DFT results

- tetragonal germanium phosphide, neutral P interstitial (Pᵢ), supercell size: 32 atoms: DFT (LDA) density of states within about 0.4 eV of the Fermi energy 0.266 states/eV per atom
- Hf₂ZrInC (P4/mmm, tetragonal), neutral interstitial H (Hᵢ), supercell size: 30 atoms: r2SCAN+rVV10 density of states within about 0.4 eV of the Fermi energy 0.458 states/eV per atom
- Hf₃Zr₃VBi₂ (P31m, trigonal), neutral Zr-on-Bi antisite defect (Zr_Bi), supercell size: 27 atoms: DFT-PBEsol (remark: doubtful: the average over energy may be far from the value at the Fermi level itself, and can even change the other way) density of states within about 0.4 eV of the Fermi energy 0.927 states/eV per atom
- Ti2P (Pnma): DFT (r2SCAN) density of states within about 0.4 eV of the Fermi energy 0.745 states/eV per atom
- HfMn₄Al (F-43m, cubic), neutral Mn monovacancy (VMn), supercell size: 24 atoms: mBEEF (remark: doubtful) density of states within about 0.4 eV of the Fermi energy 0.834 states/eV per atom, spin polarization near the Fermi level -14.58 %, total spin magnetic moment of the cell 15.54 μB, maximum local spin moment 2.570 μB
- LaY₂Cu₂Al₇ (C2/m, monoclinic), neutral La-on-Y antisite defect (LaY), supercell size: 36 atoms: DFT-PBEsol density of states within about 0.4 eV of the Fermi energy 0.418 states/eV per atom
- AsO (arsenic monoxide) (P-1, triclinic): rVV10 density of states within about 0.4 eV of the Fermi energy 0.138 states/eV per atom, maximum phonon frequency at Γ (simulation cell) 525.0 1/cm
- CaY₂SnN (P4/mmm, tetragonal), neutral Sn interstitial (Snᵢ), supercell size: 30 atoms: hybrid DFT (HSE06) density of states within about 0.4 eV of the Fermi energy 0.270 states/eV per atom